DFT results

crystal	space group	functional	enthalpy of formation [eV atom⁻¹]
CaPd3Au	#74	DFT (r2SCAN)	-0.5
KCrZrS4	Pm	DFT (r2SCAN)	-1.5
ScCo2In	#225	DFT (r2SCAN)	-0.2
Mn3Ga	#139	DFT (r2SCAN)	-0.2
GaNbF8	#65	PET-MAD-S 1.6+D3(BJ) (machine-learned potential)	-3.1
La4Ni6Pt2SiGe7	I-42m	SevenNet-0 (machine-learned potential)	-0.8
Li2B10H10	#181	DFT (r2SCAN)	-0.3
NdPdSn	#62	DFT (r2SCAN)	-1.0